Simulation summary

Task: estimate the GFN1-xTB (tight binding) result for AlB3N4 [Pm, #6].
Answer: unit cell volume (8 atoms) 64.39 Å³

Task: estimate the PET-MAD-S 1.6 (machine-learned potential) result for Rb2GeClI3 [Immm].
Answer: conventional cell volume (14 atoms) 569.5 Å³ and volume per atom 40.68 Å³

Q: What does DFT-PBE give for Co4Si3Ge [R3, #146]?
A: The conventional cell volume (hexagonal axes) is 270.2 Å³, the number of atoms in the cell is 24 and the volume per atom is 11.26 Å³.

Q: What does DFT-r2SCAN give for Sr3Ta3Ni4 [Pbcm, #57]?
A: The volume of the conventional unit cell (80 atoms) is 2001 Å³.